According to r²SCAN, Mn2Ir in P4/mmm (remark: the magnetic order is undecided) has a net magnetic moment of 0.21 μB per formula unit.
At the r²SCAN level, CrNb$_{2}$Ba$_{3}$O$_{9}$ in P$\bar{3}$m1, trigonal shows a net magnetic moment of 2.00 μB per formula unit.
At the PBEsol+SOC level, CuMnO$_{2}$ in I4$_{1}$22, tetragonal (remark: another spin order may be lower) shows a net magnetic moment of 3.49 μB per formula unit.
At the r²SCAN level, Mn$_{4}$Fe$_{3}$BaO$_{12}$ in Im$\bar{3}$, cubic shows a net magnetic moment of 0.00 μB per formula unit.
At the r2SCAN+U level, CoTi$_{3}$V$_{2}$P$_{6}$O$_{24}$ in P1, triclinic shows a net magnetic moment of 9.0 μB per formula unit.
At the LDA level, Sc2TaNb20S40 in P-1 shows a net magnetic moment of 0.00 μB per formula unit.
According to LDA, MnAsSe4 in C2/m has a net magnetic moment of 2.31 μB per formula unit.
According to r2SCAN+rVV10, FeBaB in P4/nmm, tetragonal has a net magnetic moment of 0.00 μB per formula unit.
At the LDA level, Fe$_{4}$RbCsAs$_{4}$ in Cmmm, orthorhombic (remark: another spin order may be lower) shows a net magnetic moment of 2.58 μB per formula unit.
At the r²SCAN level, CN in Pnnm, orthorhombic shows a net magnetic moment of 0.00 μB per formula unit.
According to MS0, SnMn$_{3}$N antiperovskite (remark: other calculations of this phase find no net moment) has a net magnetic moment of 10.29 μB per formula unit.
According to r2SCAN+rVV10, SbP$_{4}$O$_{12}$ in P$\bar{1}$, triclinic has a net magnetic moment of 0.00 μB per formula unit.
At the GGA-PBE level, NbMn$_{2}$N$_{2}$H in P6$_{3}$/mmc, hexagonal shows a net magnetic moment of 0.00 μB per formula unit.
According to r2SCAN+rVV10, Ni$_{4}$CuO$_{5}$ in I4/m, tetragonal has a net magnetic moment of 0.00 μB per formula unit.
At the r2SCAN+rVV10 level, Ti3PtP2 in Pm shows a net magnetic moment of 0.15 μB per formula unit.
According to r2SCAN+rVV10, ScNdTe$_{3}$ in Pnma, orthorhombic (remark: 4f moments left out) has a net magnetic moment of 0.00 μB per formula unit.
According to r²SCAN, SrRuO$_{3}$ (monostrontium ruthenate) in R$\bar{3}$c, rhombohedral has a net magnetic moment of 2.0 μB per formula unit.
According to r²SCAN, Pd$_{3}$AcH in Pm$\bar{3}$m, cubic has a net magnetic moment of 0.00 μB per formula unit.
According to r²SCAN, Cs4NaHg3F12 in Im-3m has a net magnetic moment of 1.0 μB per formula unit.
At the r²SCAN level, Ni$_{3}$PdCo$_{4}$ in C2/m, monoclinic shows a net magnetic moment of 10.02 μB per formula unit.
At the r2SCAN+rVV10 level, gamma-palladium dichloride shows a net magnetic moment of 0.00 μB per formula unit.
At the r²SCAN level, CdMg$_{3}$O$_{4}$ in Pmmm, orthorhombic shows a net magnetic moment of 0.00 μB per formula unit.
According to PBEsol0, perovskite rubidium manganese trifluoride in Pm$\bar{3}$m, cubic (remark: not the ground state) has a net magnetic moment of 5.0 μB per formula unit.
At the r²SCAN level, WSnBa$_{2}$O$_{6}$ in R3, rhombohedral shows a net magnetic moment of 0.00 μB per formula unit.